Computed values

## BaPbSi2O6 [P21, #4]
G0W0@r²SCAN results
theoretical band gap by G0W0: 6.09 eV

## cubic double perovskite Sr2GaSbO6
DFT-r2SCAN results
remark: has imaginary modes; without LO-TO splitting
top optical phonon: 816 cm⁻¹